Calculations on Sr vacancy in Li4SrP2 (R-3m) (in the growth that favours it most) with r2SCAN with HSE06 band edges (remark: further charges may be stable) yield a defect formation energy with EF halfway between the VBM and CBM of 1.71 eV.
Calculations on a vacant Mo site (VMo) in MoO3 (molybdenum oxide) (Pna2_1, no. 33) (in the growth that favours it most) with r2SCAN with HSE06 band edges (remark: further charges may be stable) yield a defect formation energy with EF halfway between the VBM and CBM of 7.05 eV.
With r2SCAN+rVV10 with HSE06 band edges, we obtain for Se on S's site in Zr2SeS3 (C2/m) (site 4i at 0.13 0 0.19, in the growth that favours it most) a defect formation energy with EF halfway between the VBM and CBM of 0.00 eV.
With r2SCAN+rVV10 with HSE06 band edges, we obtain for a S substitutional on F (SF) in C32H22F10N2O6 (P-1, no. 2) (site 2i at 0.26 0.74 0.56, in equilibrium with the phases into which the crystal would decompose) a defect formation energy with EF halfway between the VBM and CBM of 0.39 eV.